Formula, Space group, Theory, Remark, Result
Na2SrO2, P-3m1, r²SCAN, -, volume of the unit cell (Z = 1) 75.60 Å³
β-ZrSi, Cmcm, SOGGA, -, volume of the unit cell 137.1 Å³; number of atoms in the cell 8
MoV3S4Se4, P3m1, r2SCAN+rVV10, doubtful, volume of the unit cell (Z = 1) 231.8 Å³; volume per atom 19.32 Å³
TaVS5, I4mm, PBEsol, -, volume of the unit cell (Z = 2) 434.6 Å³; volume per atom 31.04 Å³
MoSbF6, P3, PBEsol, not the ground state, volume of the unit cell 385.9 Å³; number of formula units Z 3
LaLuAg2Au2, Imm2, r²SCAN, -, volume of the unit cell 269.2 Å³; number of formula units Z 2
Cs2RbPb3I9, P-3m1, r²SCAN, -, volume of the unit cell 761.9 Å³; number of formula units Z 1; volume per atom 50.80 Å³
CdBeZn2S4, P3m1, r2SCAN+D3(BJ), -, volume of the unit cell (8 atoms) 153.8 Å³; volume per atom 19.23 Å³
Fe3As2, P-6m2, r2SCAN+rVV10, -, volume of the unit cell (5 atoms) 70.30 Å³; volume per atom 14.06 Å³
Li2MgAs2, P6_3mc, r2SCAN+rVV10, -, volume of the unit cell 197.2 Å³; number of formula units Z 2
In2O3, Cmc2_1, PET-MAD-S 1.6 (machine-learned potential), -, volume of the unit cell 383.5 Å³; number of atoms in the cell 20
In2BPAs2, Pm, r²SCAN, -, volume of the unit cell 269.4 Å³; number of atoms in the cell 12
NiAl4, R-3m, EAM (force field), -, "volume of the unit cell (hexagonal axes, 15 atoms) 234.3 Å³; volume per atom 15.62 Å³"
Sc2Cu2Zn3, C2/m, r²SCAN, -, volume of the unit cell 220.1 Å³; number of atoms in the cell 14
Li2Cd2S3, R-3m, r2SCAN+rVV10, -, "volume of the unit cell (hexagonal axes, 21 atoms) 375.5 Å³; volume per atom 17.88 Å³"
ScHf4Rh5, P4/mmm, r²SCAN, -, volume of the unit cell 171.5 Å³; number of atoms in the cell 10; volume per atom 17.15 Å³
Pb4SiGe3, Pmm2, PBEsol, -, volume of the unit cell 235.2 Å³; number of formula units Z 1; volume per atom 29.40 Å³
Ti2CTeSe, Cmcm, optB88-vdW, -, volume of the unit cell 439.0 Å³; number of atoms in the cell 20; volume per atom 21.95 Å³
CrTa6C3S6, C2/m, r²SCAN, -, volume of the unit cell 489.9 Å³; number of formula units Z 2
CaAu2Sn2, I4/mmm, r²SCAN, -, volume of the unit cell (10 atoms) 246.2 Å³
Zr15Ru, Pm-3m, PET-OMat-S (machine-learned potential), -, volume of the unit cell 358.0 Å³; number of atoms in the cell 16; volume per atom 22.37 Å³
Sn2GeSi5, Pm, HISS, -, volume of the unit cell 187.5 Å³; number of atoms in the cell 8
Zr3Al3C5, P6_3/mmc, r²SCAN, -, volume of the unit cell (22 atoms) 268.4 Å³
Y3Rh2Ge4, C2/m, r²SCAN, -, volume of the unit cell 355.3 Å³; number of formula units Z 2
Ba8PdAu2N, Cmmm, r²SCAN, -, volume of the unit cell (Z = 2) 1032 Å³
Na2TaNbO6, R3, PBE, -, volume of the unit cell (hexagonal axes) 368.0 Å³; number of formula units Z 3
ordered Si0.5Sn0.5, C2/m, PBEsol, -, volume of the unit cell (16 atoms) 430.4 Å³; volume per atom 26.90 Å³
TiTa4N5, R-3m, r²SCAN, -, "volume of the unit cell (hexagonal axes, 30 atoms) 313.8 Å³"
ZrWGe, Pnma, SevenNet-0 (machine-learned potential), doubtful: it relaxed to a cell whose proportions differ from the given one's by over 8%, volume of the unit cell 215.3 Å³; number of atoms in the cell 12; volume per atom 17.94 Å³
Ag3PSe4, Pmn2_1, r²SCAN, -, volume of the unit cell (Z = 2) 390.1 Å³
Hf3GeC2, P6_3/mmc, r²SCAN, -, volume of the unit cell 176.9 Å³; number of atoms in the cell 12; volume per atom 14.74 Å³
Ge5SnSe4Te2, Pmm2, PET-OMAD-S (machine-learned potential), -, volume of the unit cell (Z = 1) 284.2 Å³